DFT results

According to r²SCAN, orthorhombic SmPtGe (space group Pmmn) has a number of electrons in occupied 5d states per Sm atom of 2.1, an occupied Sm 5d band centre relative to E<sub>F</sub> of -2.93 eV, a number of electrons in occupied 5d states per Pt atom of 9.0, an occupied Pt 5d band centre relative to E<sub>F</sub> of -3.62 eV, a number of electrons in occupied 4s states per Ge atom of 1.4 and an occupied Ge 4s band centre relative to E<sub>F</sub> of -9.05 eV. At the r²SCAN level, triclinic Co<sub>4</sub>NiRh (space group P-1) shows a number of electrons in occupied 3d states per Co atom of 7.7, an occupied Co 3d band centre relative to E<sub>F</sub> of -2.94 eV, a number of electrons in occupied 3d states per Ni atom of 8.8, an occupied Ni 3d band centre relative to E<sub>F</sub> of -2.22 eV, a number of electrons in occupied 4d states per Rh atom of 8.4 and an occupied Rh 4d band centre relative to E<sub>F</sub> of -3.33 eV. According to r²SCAN, monoclinic Sr<sub>3</sub>AgAu<sub>3</sub> (space group C2/m) has a number of electrons in occupied 4d states per Ag atom of 9.9, an occupied Ag 4d band centre relative to E<sub>F</sub> of -4.97 eV, a number of electrons in occupied 5d states per Au atom of 9.9 and an occupied Au 5d band centre relative to E<sub>F</sub> of -4.63 eV. According to r²SCAN, monoclinic Li<sub>11</sub>TiP<sub>5</sub> (space group Cm) has a number of electrons in occupied 3d states per Ti atom of 2.7, a normalized first moment of the occupied Ti 3d projected density of states about the VBM of -2.20 eV, a number of electrons in occupied 3p states per P atom of 4.7 and a normalized first moment of the occupied P 3p projected density of states about the VBM of -1.88 eV. At the r²SCAN+rVV10 level, rhombohedral NaTl<sub>2</sub>AsCl<sub>6</sub> (space group R-3) shows a number of electrons in occupied 6s states per Tl atom of 2.0, a normalized first moment of the occupied Tl 6s projected density of states about the VBM of -3.07 eV, a number of electrons in occupied 6p states per Tl atom of 0.7, a number of electrons in occupied 4s states per As atom of 2.0, a normalized first moment of the occupied As 4s projected density of states about the VBM of -8.87 eV and a number of electrons in occupied 4p states per As atom of 2.2. At the r²SCAN level, tetragonal YScMg<sub>4</sub>Zn<sub>2</sub> (space group P-4m2) shows a number of electrons in occupied 4d states per Y atom of 3.2, an occupied Y 4d band centre relative to E<sub>F</sub> of -1.74 eV, a number of electrons in occupied 3d states per Sc atom of 2.4, an occupied Sc 3d band centre relative to E<sub>F</sub> of -1.51 eV, a number of electrons in occupied 3d states per Zn atom of 10 and an occupied Zn 3d band centre relative to E<sub>F</sub> of -7.33 eV. At the r²SCAN level, monoclinic AcBeThN<sub>3</sub> (space group P2<sub>1</sub>/m) shows a number of electrons in occupied 6d states per Ac atom of 1.3, a normalized first moment of the occupied Ac 6d projected density of states about the VBM of -2.28 eV, a number of electrons in occupied 5f states per Ac atom of 0.4, a normalized first moment of the occupied Ac 5f projected density of states about the VBM of -1.88 eV, a number of electrons in occupied 6d states per Th atom of 1.7 and a normalized first moment of the occupied Th 6d projected density of states about the VBM of -2.36 eV. At the r²SCAN level, tetragonal CaY<sub>2</sub>CBi (space group P4/mmm) shows a number of electrons in occupied 4d states per Y atom of 2.1, a number of electrons in occupied 2p states per C atom of 3.6, an occupied C 2p band centre relative to E<sub>F</sub> of -2.36 eV, a number of electrons in occupied 6s states per Bi atom of 1.7, an occupied Bi 6s band centre relative to E<sub>F</sub> of -11.75 eV and a number of electrons in occupied 6p states per Bi atom of 4.1.